BaCu2O3 [Cmmm], (111) surface, ending in O over Cu, from the bulk band edges by HSE06 -> E$_{vac}$ − E$_{VBM}$ 4.89 eV
rhombohedral Pd$_3$RhTe$_6$ [R3] by r2SCAN -> Pd 4d electron count per atom (filled states) 9.2, mean energy of the filled palladium 4d states measured from the Fermi level -3.57 eV, Rh 4d electron count per atom (filled states) 8.4, mean energy of the filled rhodium 4d states measured from the Fermi level -2.75 eV, Te 5s electron count per atom (filled states) 1.8, mean energy of the filled tellurium 5s states measured from the Fermi level -11.71 eV
monoclinic yttrium oxyfluoride [P2$_1$/c], F-site vacancy by r2SCAN with HSE06 band edges (remark: further charges may be stable) -> charge-state transition level (+/0) referenced to the VBM 4.30 eV, donor ionization energy (+/0) 2.36 eV, acceptor ionization energy (0/-) 5.40 eV, charge-state transition level (0/-) under the CBM 1.26 eV
MgZr3N [Pm-3m] by MACE-MPA-0 (machine-learned potential) -> minimum optical phonon frequency ω$_{min}$ at the Γ point (imaginary modes negative) 138.0 cm^-1
CaGe2O5 [Pbam] by HSE06 -> calculated VBM–CBM gap 4.83 eV
CaGaSbO5 [C2/c] by r2SCAN -> ε$_∞$ 3.49, ionic part of the relative permittivity 8.44, RI 1.87, optical anisotropy Δn 0.043, sub-bandgap reflectance 0.092, electronic polarizability α$_e$ 11.1 Å³ per formula unit
monoclinic FeIrKO$_6$ [C2], recoil-free γ-ray resonance absorption by iridium-193 by r2SCAN -> isomer shift at Ir nuclei with respect to a metallic Ir absorber 1.61 mm/s
orthorhombic NiO$_5$PdSr$_2$ [Cmc2$_1$] by HSE06 -> calculated E$_g$ (direct) 1.51 eV
tetragonal B$_2$Ir$_2$Zn [I4/mmm] by r2SCAN -> average Bader charge of Ir -0.66 e, average Bader charge of Zn 0.46 e, average Bader charge of B 0.44 e
hexagonal CdGaNd [P$\bar{6}$2m], holes in the valence band by r2SCAN + SOC (remark: The undoped crystal's own electrons and holes change the coefficient by 10 μV/K or more up to 10²⁰ per cm³ at 300 K, up to 10²¹ at 600 K and up to 10²¹ at 900 K, and the second set's often at heavier doping and lower temperature too. Those values, of which some even have their sign reversed, hang on the overlap, and on giving electrons and holes the same relaxation time. r2SCAN can close a real gap. In the DFT code and without spin-orbit coupling, HSE06 gives these bands no gap) -> thermopower at 300 K for a doping level of 1e+18 cm⁻³ -22 μV K⁻¹, thermopower at 300 K for a doping level of 1e+19 cm⁻³ -22 μV K⁻¹, thermopower at 300 K for a doping level of 1e+20 cm⁻³ -23 μV K⁻¹, thermopower at 300 K for a doping level of 1e+21 cm⁻³ 34 μV K⁻¹
hexagonal PdSnU(10$\bar{1}$0) surface [P6$_3$/mmc], thickness t = 8.5 Å by PET-OMat-S (machine-learned potential) -> surface energy per unit area 1.03 J m-2
orthorhombic magnesium germanium nitride [Pna2$_1$] by r2SCAN -> orientationally averaged static dielectric constant ε(0) 8.6, average polar optical phonon (POP) energy 94 meV, mean energy of the phonon modes ⟨E$_{ph}$⟩ 55 meV
monoclinic AlNiO$_4$Zn [C2/c] by r2SCAN+U -> elastic constant C$_{46}$ -2.2 GPa
tetragonal As$_2$Mn$_2$NPrSr [I4mm] by r2SCAN -> maximum spin polarization of the current over all directions 12 %, largest altermagnetic splitting between spin-up and spin-down bands 1.56 eV, avg. altermagnetic splitting ΔE$_{avg}$ 0.420 eV, stabilization energy of the best altermagnetic state over the best non-altermagnetic state 4.0 meV per magnetic atom
La3Co3Sn [P63/m] by r2SCAN -> DOS at E$_F$ 0.73 per eV per atom
sinoite (disilicon dinitride oxide), Cl-for-N substitution by r2SCAN with HSE06 band edges -> charge-state transition level (2+/0) referenced to the VBM 2.70 eV, charge-state transition level (2+/0) under the CBM 3.91 eV, acceptor ionization energy (0/-) 4.09 eV, charge-state transition level (0/-) under the CBM 2.52 eV, charge-state transition level (-/2-) referenced to the VBM 4.58 eV, charge-state transition level (-/2-) under the CBM 2.03 eV
Mg4PdSn [I422] by PET-OMat-S (machine-learned potential) -> ΔH$_f$ -0.29 eV atom⁻¹
tetragonal As$_2$GaNi$_7$ [I4/mmm] by MS-B86bl -> ΔH$_f$ -0.28 eV atom⁻¹
triclinic C$_{15}$H$_{19}$IN$_2$O$_2$S [P$\bar{1}$] by r2SCAN+rVV10 -> Bader volume averaged over C sites 10.0 Å^3, Bader volume averaged over H sites 6.1 Å^3, Bader volume averaged over O sites 18.0 Å^3, Bader volume averaged over N sites 12.9 Å^3, Bader volume averaged over S sites 5.7 Å^3, Bader volume averaged over I sites 53.0 Å^3
Hf3AgC [Cmcm] by r2SCAN -> imaginary part of the interband dielectric function at 0.5 eV 47, imaginary part of the interband dielectric function at 0.75 eV 37, imaginary part of the interband dielectric function at 1 eV 30, imaginary part of the interband dielectric function at 1.25 eV 26, imaginary part of the interband dielectric function at 1.5 eV 23, imaginary part of the interband dielectric function at 2 eV 16
β-zinc pyrovanadate(110) surface by r2SCAN -> surface ionization energy (IE) calculated with a semilocal XC functional 7.53 eV, surface semi-local DFT electron affinity (EA) 5.24 eV
rhombohedral CaCoO$_8$Se$_2$ [R$\bar{3}$] by r2SCAN+U -> rigidity modulus 30.0 GPa, Young's modulus E 78.3 GPa, transverse contraction ratio 0.30, calculated density 4.37 g/cm3, inverse volume compressibility 65.0 GPa, universal anisotropy index A^U 0.54
P6422 TaSi2(0001) on P3121 AlAsO4(0001) by r2SCAN+rVV10 -> minimum distance across the interface d$_{min}$ 1.80 Å, interfacial dipole 0.27 eV
cubic Al$_7$O$_{16}$Sr$_6$ [I$\bar{4}$3d] by r2SCAN -> elastic constant C$_{11}$ 175 GPa, elastic constant C$_{12}$ 62.6 GPa, elastic constant C$_{44}$ 46.4 GPa
rhombohedral CdPb$_2$Se$_4$Sn [R3m], +0.8% uniaxial strain parallel to [0001] by MACE-MPA-0 (machine-learned potential) -> minimum optical phonon frequency ω$_{min}$ at the Γ point (imaginary modes negative) 37.29 cm^-1
Y6PdSe2S3 [C2/m] by r2SCAN -> C$_{abs}$/V of a small sphere in water (400–700 nm) 36 μm²/μm³, C$_{abs}$/V of a small sphere in water (700–1350 nm) 8.0 μm²/μm³
monoclinic Fe$_5$GaGe$_2$ [P2/c], double counting: fixed, bands: pbesol, kelvin: 600 by PBEsol+DMFT at 600 K with a fixed double counting -> relative DMFT spectral weight of the magnetic ions at the poorer gap edge (taken as 0 for no gap or a gap set by a wide band) 0.00 %
orthorhombic NiSiTa [Pnma] by r2SCAN -> magnitude of C$_Q$(Ni) 7.84 MHz, highest-frequency Ni NQR line 3.95 MHz, electric field gradient V$_{zz}$ at Si 1.99 ×10²¹ V/m², EFG asymmetry parameter η at the Si site 0.03
AlIn2Se2S2 [C2/m] by PET-OMat-S (machine-learned potential) -> v$_t$ (polycrystal) 2.405 km/s, elastic-constant Debye temperature T$_D$ 279.9 K
tetragonal Ag$_4$Al$_2$GdY$_5$ [I4/mmm] by r2SCAN -> mean atomic volume 23.8 Å^3/atom
Ba2IrGaN [P4/mmm] by r2SCAN+rVV10 -> Ba 5d projected DOS at the Fermi level (states/eV per Ba atom) 0.31, Ir 5d projected DOS at the Fermi level (states/eV per Ir atom) 0.44, Ga 4s projected DOS at the Fermi level (states/eV per Ga atom) 0.051, Ga 4p projected DOS at the Fermi level (states/eV per Ga atom) 0.79, N 2p projected DOS at the Fermi level (states/eV per N atom) 0.19
cubic Li$_2$PtSi [F$\bar{4}$3m], spin-orbit: if heavy by the Boltzmann equation for a metal (r2SCAN, scaled by Ziman's formula, with PBEsol's spin-orbit correction) -> Ziman resistivity ρ$_e$-ph at T = 77 K (r²SCAN plus SOC correction, if any) 1.66 μΩ·cm